DFT results

Sn₂AgCaS₄ [#10]
functional: r2SCAN
sulfur 3p band centre (filled states only, Fermi level at zero): -3.29 eV

La2CS [R-3m]
functional: r2SCAN
sulfur 3p band centre (filled states only, Fermi level at zero): -3.28 eV

Ni₅EuAs₃ [#63]
functional: r2SCAN
arsenic 4s band centre (filled states only, Fermi level at zero): -12.44 eV
electron occupation of the 4p subshell per arsenic atom: 3.8
arsenic 4p band centre (filled states only, Fermi level at zero): -4.81 eV

SnAuTlTe₂ [#13]
functional: r2SCAN+rVV10
tellurium 5p band centre (filled states only, Fermi level at zero): -2.83 eV

Cu₃PdLa₂As₄ [#115]
functional: r2SCAN
copper 3d band centre (filled states only, Fermi level at zero): -3.48 eV
electron occupation of the 4s subshell per arsenic atom: 1.6
arsenic 4s band centre (filled states only, Fermi level at zero): -11.43 eV
electron occupation of the 4p subshell per arsenic atom: 3.8
arsenic 4p band centre (filled states only, Fermi level at zero): -3.74 eV

YZr3C2S2 [P3m1]
functional: r2SCAN
sulfur 3p band centre (filled states only, Fermi level at zero): -4.74 eV

Y6ZnSe2S3 [C2/m]
functional: r2SCAN
sulfur 3p band centre (filled states only, Fermi level at zero): -5.30 eV

InNi₂S₃ [#7]
functional: r2SCAN
sulfur 3p band centre (filled states only, Fermi level at zero): -4.45 eV

Ti₃In₂S₈ [#12]
functional: r2SCAN
sulfur 3p band centre (filled states only, Fermi level at zero): -3.52 eV

ScYGeSe [#160]
functional: r2SCAN
germanium 4p band centre (filled states only, Fermi level at zero): -1.50 eV
electron occupation of the 4p subshell per selenium atom: 4.7
selenium 4p band centre (filled states only, Fermi level at zero): -4.08 eV

AlZr₂Sb₃ [#115]
functional: r2SCAN
antimony 5p band centre (filled states only, Fermi level at zero): -2.85 eV

Sn₂Cs₂Sb₂Te [#12]
functional: r2SCAN+rVV10
antimony 5s band centre (filled states only, Fermi level at zero): -9.06 eV
electron occupation of the 5p subshell per antimony atom: 3.7
antimony 5p band centre (filled states only, Fermi level at zero): -2.34 eV
electron occupation of the 5s subshell per tellurium atom: 1.8
tellurium 5s band centre (filled states only, Fermi level at zero): -10.93 eV
electron occupation of the 5p subshell per tellurium atom: 4.7

Hg2SnI2 [Cmmm]
functional: r2SCAN+rVV10
iodine 5p band centre (filled states only, Fermi level at zero): -2.73 eV

CoGa2Se4 [P-3m1]
functional: r2SCAN+rVV10
selenium 4p band centre (filled states only, Fermi level at zero): -4.04 eV